Calculations on BaMg3(CO3)4 [R32] (at 300 K) with DFT (r2SCAN) yield a grain-interior phonon thermal conductivity parallel to a at 100 nm grain size of 2.4 W/(m K), a κL along b in a single 100 nm grain of 2.4 W/(m K) and a grain-interior phonon thermal conductivity parallel to c at 100 nm grain size of 2.1 W/(m K).